Crystal	Space group	Method	Result
tetragonal RbNaS	P4/nmm	r2SCAN+rVV10	unit-cell volume (Z = 2) 163.3 Å³
orthorhombic TiZr3Rh4	Pmmm	PET-OMat-S (machine-learned potential)	unit-cell volume 137.8 Å³; number of atoms in the cell 8
monoclinic CdSnGe2O7	C2	r²SCAN	unit-cell volume 285.1 Å³; number of formula units Z 2; volume per atom 12.96 Å³
rhombohedral In5NP4	R3m	SevenNet-0 (machine-learned potential)	unit-cell volume (hexagonal axes) 722.0 Å³; number of formula units Z 3
tetragonal MgTi2Sn	P4/mmm	PET-MAD-S 1.6 (machine-learned potential)	unit-cell volume (Z = 1) 74.76 Å³; volume per atom 18.69 Å³
rhombohedral NaYF4	R-3m	LDA	unit-cell volume (hexagonal axes, 18 atoms) 230.6 Å³
orthorhombic BaLa2MgO5	Immm	r²SCAN	unit-cell volume 280.3 Å³; number of atoms in the cell 18
cubic Cs3SO4H	P-43m	HSE06	unit-cell volume 218.4 Å³; number of atoms in the cell 9
InBN2	P-6m2	r²SCAN	unit-cell volume (4 atoms) 46.77 Å³
rhombohedral Ga5NP3As	R3m	r²SCAN	unit-cell volume (hexagonal axes) 567.3 Å³; number of formula units Z 3
tetragonal Mg4In3Ga	P4/mmm	PET-OMat-S (machine-learned potential)	unit-cell volume 179.7 Å³; number of formula units Z 1
monoclinic NbRu3O8	C2/m	r²SCAN	unit-cell volume (Z = 2) 260.3 Å³; volume per atom 10.85 Å³